1. rubidium silver manganese chloride (Rb3AgMn2Cl9) [P-3m1]: r2SCAN+U+rVV10 calculated VBM-to-CBM gap of the insulating spin channel 4.29 eV
2. strontium zinc platinum oxide (Sr2ZnPtO6) [P21/c]: DFT-r2SCAN calculated VBM-to-CBM gap of the insulating spin channel 2.17 eV